Boltzmann equation in PET-MAD, on a structure that the potential relaxed and DFT didn't run on ordered BeTe0.25Se0.75 in R3m, rhombohedral, temperature: 300, grain: 20 finished: average lattice thermal conductivity at room temperature for a grain size of 20 nm (BTE, machine-learning potential) = 7.57 W/m-K